NaSe<sub>2</sub>Sm [R-3m, rhombohedral], Mg replacing Sm | HSE06 hybrid DFT (remark: 4f levels left out) | transition level ε(+1/-1) measured from the VBM 0.39 eV | transition level ε(+1/-1) measured down from the CBM 2.15 eV